First-principles data

r2SCAN run on Hf3RhZn2 (P4/mmm) finished: electric field gradient (EFG) Vzz at rhodium nuclei = -6.18 ×10²¹ V/m², electric field gradient asymmetry η at the rhodium nucleus = 0.00, electric field gradient (EFG) Vzz at zinc nuclei = 0.90 ×10²¹ V/m², electric field gradient asymmetry η at the zinc nucleus = 0.00, Zn quadrupolar coupling magnitude = 2.66 MHz, maximum zinc nuclear quadrupole resonance (NQR) frequency = 0.798 MHz
r2SCAN run on ZnInSnS4 (Imma, orthorhombic) finished: electric field gradient (EFG) Vzz at zinc nuclei = 0.50 ×10²¹ V/m², electric field gradient asymmetry η at the zinc nucleus = 0.15, Zn quadrupolar coupling magnitude = 1.47 MHz, maximum zinc nuclear quadrupole resonance (NQR) frequency = 0.439 MHz, electric field gradient (EFG) Vzz at indium nuclei = 1.13 ×10²¹ V/m², electric field gradient asymmetry η at the indium nucleus = 0.73
r2SCAN+rVV10 run on Ag2CdGeTe2Se2 (C2, monoclinic) finished: electric field gradient (EFG) Vzz at silver nuclei = -4.52 ×10²¹ V/m², electric field gradient asymmetry η at the silver nucleus = 0.46, electric field gradient (EFG) Vzz at cadmium nuclei = 5.59 ×10²¹ V/m², electric field gradient asymmetry η at the cadmium nucleus = 0.10, electric field gradient (EFG) Vzz at germanium nuclei = -0.21 ×10²¹ V/m², electric field gradient asymmetry η at the germanium nucleus = 0.11
r2SCAN run on Ca2MgPt3Si4 (P-4m2, tetragonal) finished: electric field gradient (EFG) Vzz at calcium nuclei = 1.35 ×10²¹ V/m², electric field gradient asymmetry η at the calcium nucleus = 0.21, Ca quadrupolar coupling magnitude = 1.33 MHz, maximum calcium nuclear quadrupole resonance (NQR) frequency = 0.283 MHz, electric field gradient (EFG) Vzz at magnesium nuclei = -0.15 ×10²¹ V/m², electric field gradient asymmetry η at the magnesium nucleus = 0.00
r2SCAN+U run on Ba3FeSbO7 (I4mm, tetragonal) finished: electric field gradient (EFG) Vzz at iron nuclei = 4.80 ×10²¹ V/m², electric field gradient asymmetry η at the iron nucleus = 0.00, electric field gradient (EFG) Vzz at antimony nuclei = -22.1 ×10²¹ V/m², electric field gradient asymmetry η at the antimony nucleus = 0.00, Sb quadrupolar coupling magnitude = 290 MHz, maximum antimony nuclear quadrupole resonance (NQR) frequency = 87.1 MHz
r2SCAN run on LaNiCuGaSn (P4/nmm, tetragonal) finished: electric field gradient (EFG) Vzz at lanthanum nuclei = 3.02 ×10²¹ V/m², electric field gradient asymmetry η at the lanthanum nucleus = 0.00, La quadrupolar coupling magnitude = 15.0 MHz, maximum lanthanum nuclear quadrupole resonance (NQR) frequency = 3.22 MHz, electric field gradient (EFG) Vzz at nickel nuclei = -1.40 ×10²¹ V/m², electric field gradient asymmetry η at the nickel nucleus = 0.00
r2SCAN run on Ba2Cd(HPO4)2(H2PO4)2 (P21/c) finished: electric field gradient (EFG) Vzz at barium nuclei = -6.77 ×10²¹ V/m², electric field gradient asymmetry η at the barium nucleus = 0.98, Ba quadrupolar coupling magnitude = 38.6 MHz, maximum barium nuclear quadrupole resonance (NQR) frequency = 22.2 MHz, electric field gradient (EFG) Vzz at cadmium nuclei = -4.19 ×10²¹ V/m², electric field gradient asymmetry η at the cadmium nucleus = 0.64
r2SCAN run on CuCoS4 (P21/c) finished: electric field gradient (EFG) Vzz at copper nuclei = -1.39 ×10²¹ V/m², electric field gradient asymmetry η at the copper nucleus = 0.54, Cu quadrupolar coupling magnitude = 7.40 MHz, maximum copper nuclear quadrupole resonance (NQR) frequency = 3.87 MHz, electric field gradient (EFG) Vzz at cobalt nuclei = -2.29 ×10²¹ V/m², electric field gradient asymmetry η at the cobalt nucleus = 0.39
r2SCAN+rVV10 run on C14H2F10N2O2 (P21/c) finished: electric field gradient (EFG) Vzz at hydrogen nuclei = 3.01 ×10²¹ V/m², electric field gradient asymmetry η at the hydrogen nucleus = 0.19, H quadrupolar coupling magnitude = 0.208 MHz, maximum hydrogen nuclear quadrupole resonance (NQR) frequency = 0.166 MHz, electric field gradient (EFG) Vzz at oxygen nuclei = -15.1 ×10²¹ V/m², electric field gradient asymmetry η at the oxygen nucleus = 0.21
r2SCAN+rVV10 run on LuSeI (Pmmn, orthorhombic) finished: electric field gradient (EFG) Vzz at iodine nuclei = -15.5 ×10²¹ V/m², electric field gradient asymmetry η at the iodine nucleus = 0.14, I quadrupolar coupling magnitude = 259 MHz, maximum iodine nuclear quadrupole resonance (NQR) frequency = 77.3 MHz
r2SCAN+U+rVV10 run on CdMnGeCl6 (P42nm, tetragonal) finished: electric field gradient (EFG) Vzz at germanium nuclei = -1.37 ×10²¹ V/m², electric field gradient asymmetry η at the germanium nucleus = 0.32, Ge quadrupolar coupling magnitude = 6.51 MHz, maximum germanium nuclear quadrupole resonance (NQR) frequency = 1.08 MHz
r2SCAN run on BiRhTe (P21/c) finished: electric field gradient (EFG) Vzz at tellurium nuclei = -8.27 ×10²¹ V/m², electric field gradient asymmetry η at the tellurium nucleus = 0.87
r2SCAN run on BaY3Ru (P63/mmc, hexagonal) finished: electric field gradient (EFG) Vzz at ruthenium nuclei = -7.72 ×10²¹ V/m², electric field gradient asymmetry η at the ruthenium nucleus = 0.00, Ru quadrupolar coupling magnitude = 85.8 MHz, maximum ruthenium nuclear quadrupole resonance (NQR) frequency = 25.8 MHz
r2SCAN+U run on NaMgFe(SO4)3 (R-3, rhombohedral) finished: electric field gradient (EFG) Vzz at sulfur nuclei = 1.99 ×10²¹ V/m², electric field gradient asymmetry η at the sulfur nucleus = 0.83, S quadrupolar coupling magnitude = 3.34 MHz, maximum sulfur nuclear quadrupole resonance (NQR) frequency = 1.85 MHz
r2SCAN run on BaAgAu2Zn2 (P-3m1, trigonal) finished: electric field gradient (EFG) Vzz at zinc nuclei = 5.84 ×10²¹ V/m², electric field gradient asymmetry η at the zinc nucleus = 0.00, Zn quadrupolar coupling magnitude = 17.2 MHz, maximum zinc nuclear quadrupole resonance (NQR) frequency = 5.17 MHz
r2SCAN run on Sc4ZnC2Sb (P-6m2, hexagonal) finished: electric field gradient (EFG) Vzz at antimony nuclei = -34.5 ×10²¹ V/m², electric field gradient asymmetry η at the antimony nucleus = 0.00, Sb quadrupolar coupling magnitude = 453 MHz, maximum antimony nuclear quadrupole resonance (NQR) frequency = 136 MHz
r2SCAN run on anyuiite (AuPb2) finished: electric field gradient (EFG) Vzz at lead nuclei = 5.55 ×10²¹ V/m²
r2SCAN+rVV10 run on CsReH2Br8 (C2/m, monoclinic) finished: electric field gradient (EFG) Vzz at cesium nuclei = 5.80 ×10²¹ V/m², electric field gradient asymmetry η at the cesium nucleus = 0.81, Cs quadrupolar coupling magnitude = 0.481 MHz, maximum cesium nuclear quadrupole resonance (NQR) frequency = 0.096 MHz, electric field gradient (EFG) Vzz at rhenium nuclei = 8.44 ×10²¹ V/m², electric field gradient asymmetry η at the rhenium nucleus = 0.98
r2SCAN run on Sr6N3Br2F (P-3m1, trigonal) finished: electric field gradient (EFG) Vzz at bromine nuclei = 7.93 ×10²¹ V/m², electric field gradient asymmetry η at the bromine nucleus = 0.00, Br quadrupolar coupling magnitude = 59.2 MHz, maximum bromine nuclear quadrupole resonance (NQR) frequency = 29.6 MHz, electric field gradient (EFG) Vzz at fluorine nuclei = -1.31 ×10²¹ V/m², electric field gradient asymmetry η at the fluorine nucleus = 0.00
r2SCAN run on Rb2GaB5O10·4H2O (C2221, orthorhombic) finished: electric field gradient (EFG) Vzz at rubidium nuclei = 3.22 ×10²¹ V/m², electric field gradient asymmetry η at the rubidium nucleus = 0.76, Rb quadrupolar coupling magnitude = 10.4 MHz, maximum rubidium nuclear quadrupole resonance (NQR) frequency = 5.68 MHz, electric field gradient (EFG) Vzz at gallium nuclei = 2.16 ×10²¹ V/m², electric field gradient asymmetry η at the gallium nucleus = 0.91
r2SCAN+rVV10 run on C14H10CuN2O11Sr (P-1, triclinic) finished: electric field gradient (EFG) Vzz at strontium nuclei = 3.20 ×10²¹ V/m², electric field gradient asymmetry η at the strontium nucleus = 0.99, Sr quadrupolar coupling magnitude = 23.6 MHz, maximum strontium nuclear quadrupole resonance (NQR) frequency = 3.59 MHz, electric field gradient (EFG) Vzz at copper nuclei = -11.3 ×10²¹ V/m², electric field gradient asymmetry η at the copper nucleus = 0.28
r2SCAN run on Ti3Co2Sn3 (P-62m, hexagonal) finished: electric field gradient (EFG) Vzz at titanium nuclei = 4.00 ×10²¹ V/m², electric field gradient asymmetry η at the titanium nucleus = 0.20, Ti quadrupolar coupling magnitude = 23.9 MHz, maximum titanium nuclear quadrupole resonance (NQR) frequency = 5.10 MHz, electric field gradient (EFG) Vzz at cobalt nuclei = 1.88 ×10²¹ V/m², electric field gradient asymmetry η at the cobalt nucleus = 0.00
r2SCAN run on LiCaGe2 (Pnma) finished: electric field gradient (EFG) Vzz at lithium nuclei = -0.06 ×10²¹ V/m², electric field gradient asymmetry η at the lithium nucleus = 0.79, Li quadrupolar coupling magnitude = 0.054 MHz, maximum lithium nuclear quadrupole resonance (NQR) frequency = 0.030 MHz, electric field gradient (EFG) Vzz at calcium nuclei = -1.78 ×10²¹ V/m², electric field gradient asymmetry η at the calcium nucleus = 0.98
r2SCAN+U run on NaMgMn2O4 (P-1) finished: electric field gradient (EFG) Vzz at sodium nuclei = -0.71 ×10²¹ V/m², electric field gradient asymmetry η at the sodium nucleus = 0.63, Na quadrupolar coupling magnitude = 1.78 MHz, maximum sodium nuclear quadrupole resonance (NQR) frequency = 0.949 MHz, electric field gradient (EFG) Vzz at magnesium nuclei = 1.33 ×10²¹ V/m², electric field gradient asymmetry η at the magnesium nucleus = 0.83
r2SCAN+rVV10 run on MgGa2Br8 (C2/c) finished: electric field gradient (EFG) Vzz at magnesium nuclei = -0.37 ×10²¹ V/m², electric field gradient asymmetry η at the magnesium nucleus = 0.11, Mg quadrupolar coupling magnitude = 1.78 MHz, maximum magnesium nuclear quadrupole resonance (NQR) frequency = 0.533 MHz, electric field gradient (EFG) Vzz at gallium nuclei = -4.08 ×10²¹ V/m², electric field gradient asymmetry η at the gallium nucleus = 0.38
r2SCAN run on BaCaGe4 (Immm, orthorhombic) finished: electric field gradient (EFG) Vzz at barium nuclei = 5.45 ×10²¹ V/m², electric field gradient asymmetry η at the barium nucleus = 0.07, Ba quadrupolar coupling magnitude = 31.1 MHz, maximum barium nuclear quadrupole resonance (NQR) frequency = 15.6 MHz, electric field gradient (EFG) Vzz at calcium nuclei = -1.69 ×10²¹ V/m², electric field gradient asymmetry η at the calcium nucleus = 0.85
r2SCAN run on Ca6Pd5Zn (Immm, orthorhombic) finished: electric field gradient (EFG) Vzz at zinc nuclei = -1.28 ×10²¹ V/m², electric field gradient asymmetry η at the zinc nucleus = 0.43, Zn quadrupolar coupling magnitude = 3.77 MHz, maximum zinc nuclear quadrupole resonance (NQR) frequency = 1.10 MHz
r2SCAN run on HfCu7Al5 (Imm2, orthorhombic) finished: electric field gradient (EFG) Vzz at hafnium nuclei = 1.29 ×10²¹ V/m², electric field gradient asymmetry η at the hafnium nucleus = 0.78, Hf quadrupolar coupling magnitude = 105 MHz, maximum hafnium nuclear quadrupole resonance (NQR) frequency = 21.1 MHz
r2SCAN+rVV10 run on MgSb2Se4 (C2/m, monoclinic) finished: electric field gradient (EFG) Vzz at magnesium nuclei = -0.101 ×10²¹ V/m², electric field gradient asymmetry η at the magnesium nucleus = 0.72, Mg quadrupolar coupling magnitude = 0.485 MHz, maximum magnesium nuclear quadrupole resonance (NQR) frequency = 0.135 MHz, electric field gradient (EFG) Vzz at antimony nuclei = -15.2 ×10²¹ V/m², electric field gradient asymmetry η at the antimony nucleus = 0.04
r2SCAN run on BaRh2Ga2 (I4/mmm) finished: electric field gradient (EFG) Vzz at gallium nuclei = 3.15 ×10²¹ V/m², electric field gradient asymmetry η at the gallium nucleus = 0.00, Ga quadrupolar coupling magnitude = 13.0 MHz, maximum gallium nuclear quadrupole resonance (NQR) frequency = 6.52 MHz
r2SCAN run on Ba5In2As (I4/mcm, tetragonal) finished: electric field gradient (EFG) Vzz at indium nuclei = 6.81 ×10²¹ V/m², electric field gradient asymmetry η at the indium nucleus = 0.69, In quadrupolar coupling magnitude = 127 MHz, maximum indium nuclear quadrupole resonance (NQR) frequency = 20.4 MHz, electric field gradient (EFG) Vzz at arsenic nuclei = 4.02 ×10²¹ V/m², electric field gradient asymmetry η at the arsenic nucleus = 0.00
r2SCAN+U+rVV10 run on NaTl2TiCl6 (P-1) finished: electric field gradient (EFG) Vzz at titanium nuclei = 8.56 ×10²¹ V/m², electric field gradient asymmetry η at the titanium nucleus = 0.19, Ti quadrupolar coupling magnitude = 51.1 MHz, maximum titanium nuclear quadrupole resonance (NQR) frequency = 10.9 MHz